{"formula": "Hf2CuGe3Te", "sg": "P4/nmm", "xc": "r²SCAN+rVV10", "unit cell volume (Z = 2) [Å³]": 262.6}
{"formula": "wurtzite cadmium selenide", "sg": "P63mc", "xc": "PBE+D3", "volume of the unit cell (Z = 2) [Å³]": 114.2, "volume per atom [Å³]": 28.56}
{"formula": "SnC6Si", "sg": "P3m1", "xc": "GFN1-xTB (tight binding)", "conventional cell volume [Å³]": 70.79, "number of atoms in the cell": 8}
{"formula": "IrRhGa8Al2", "sg": "I422", "xc": "OFR2", "volume of the unit cell [Å³]": 388.3, "number of formula units Z": 2}
{"formula": "Cd3HgZnS5", "sg": "R3m", "xc": "r2SCAN meta-GGA", "volume of the unit cell (hexagonal axes) [Å³]": 731.2, "number of formula units Z": 3}
{"formula": "CsPrZnTe3", "sg": "Cmcm", "xc": "r²SCAN+rVV10", "unit-cell volume (Z = 4) [Å³]": 900.2}
{"formula": "α-cesium lead bromide", "xc": "r2SCAN meta-GGA", "cell volume [Å³]": 209.2, "number of formula units Z": 1, "volume per atom [Å³]": 41.84}
{"formula": "α-quartz GeO2", "sg": "P3121", "xc": "r²SCAN+D3(BJ)", "cell volume (Z = 3) [Å³]": 119.8, "volume per atom [Å³]": 13.32}